Computed values

## Sr2(CN2)Cl2 (C2/m), electrons
r2SCAN + SOC results
maximum S²σ/τ at 300 K: 11 ×10¹⁰ W/(m K² s)
maximum S²σ/τ at 600 K: 24 ×10¹⁰ W/(m K² s)
maximum S²σ/τ at 900 K: 35 ×10¹⁰ W/(m K² s)

## Fe0.7Si0.07B0.05P0.18 metallic glass
r²SCAN results
remark: a learned potential made the glass
mass per unit volume: 6.83 g/cm3

## AgGaTe3 (C2/c)
r2SCAN+rVV10 shifted to the HSE06 gap results
refractive index n (λ → ∞): 5.50
high-frequency dielectric constant: 30.2
refractive index at a wavelength of 589 nm: 2.88
optical birefringence (λ → ∞): 3.484
birefringence (λ = 589 nm): 1.647
direct absorption onset at α = 1 μm⁻¹: 0.48 eV

## MgSc2O (R-3m)
SevenNet-l3i5 (machine-learned potential) results
ΔEf: -1.4 eV atom⁻¹

## lanthanum beryllate (La2Be2O5) (C2/c, monoclinic), hole carriers
HSE06 + SOC results
S (900 K, doping 1e+18 cm⁻³): 771 μV K⁻¹
S (900 K, doping 1e+19 cm⁻³): 573 μV K⁻¹
S (900 K, doping 1e+20 cm⁻³): 376 μV K⁻¹
S (900 K, doping 1e+21 cm⁻³): 188 μV K⁻¹

## MoCuFr2Cl6 (Fm-3m, cubic)
r2SCAN+U+rVV10 results
average volume per atom: 26 A^3/atom

## Nb2W2CN (I-4m2)
PBEsol results
softest optical mode frequency at q = 0 (negative if unstable): 143.9 cm^-1
basal-plane resistivity due to electron-phonon scattering at 300 K: 19.62 μΩ·cm
300 K lattice-scattering resistivity along c: 25.68 μΩ·cm
electron-phonon coupling parameter: 0.421
mean free path le of conduction electrons at 300 K: 5.962 nm

## VNbO4F2 (Pmn21, orthorhombic), no spin
r2SCAN+rVV10 results
average volume per atom: 13 A^3/atom